Computed values

DFT-r2SCAN gives Ca<sub>2</sub>MgAg<sub>4</sub>In<sub>3</sub> (P-4m2, no. 115) a volume of the unit cell (Z = 1) of 236.6 Å³.

r²SCAN+rVV10 gives Na<sub>3</sub>LiCd<sub>2</sub>Bi<sub>2</sub>O (Immm, no. 71) a unit cell volume (Z = 2) of 396.9 Å³.

Hartree-Fock gives Pb<sub>2</sub>AlTaO<sub>6</sub> (Fm-3m, no. 225) a cell volume (40 atoms) of 489.2 Å³.

r²SCAN+rVV10 predicts that Cs3RuO3 (Cmcm) has a cell volume V (Z = 4) of 701.7 Å³.

RPBE predicts that beta-tungsten carbide has a unit cell volume (Z = 4) of 84.83 Å³.

r²SCAN+D3(BJ) gives TaW<sub>2</sub>MoSi<sub>8</sub> (Pmmm, no. 47) a volume of the conventional unit cell (Z = 1) of 161.4 Å³.

DFT-r2SCAN predicts that NaPF<sub>6</sub> (sodium hexafluorophosphate) (R-3, no. 148) has a conventional cell volume (hexagonal axes, 24 atoms) of 302.6 Å³.

DFT-r2SCAN predicts that Mn<sub>5</sub>Pd<sub>6</sub>Ag (Immm, no. 71) has a unit-cell volume (Z = 2) of 359.3 Å³.

DFT-r2SCAN gives NiPb<sub>4</sub> (Fmmm, no. 69) a cell volume V (20 atoms) of 550.0 Å³.

DFT-HSE06 gives MoIrCu<sub>4</sub> (F-43m, no. 216) a cell volume (Z = 4) of 297.1 Å³.

DFT-PBEsol gives AlAgCu<sub>2</sub> (P2/m, no. 10) a volume of the conventional unit cell of 54.13 Å³, a number of formula units Z of 1 and a volume per atom of 13.53 Å³.

DFT-r2SCAN predicts that CsHgBr<sub>3</sub> (Pm-3m, no. 221) has a volume of the conventional unit cell of 176.4 Å³ and a number of atoms in the cell of 5.